First-principles data

With HSE06, we obtain for O vacancy in Na2CaP2S6·8H2O (C2/c) (site 8f at 0.18 0.17 0.82) a (+2/0) charge transition level above the VBM of 0.96 eV and a (+2/0) charge transition level below the CBM of 3.52 eV.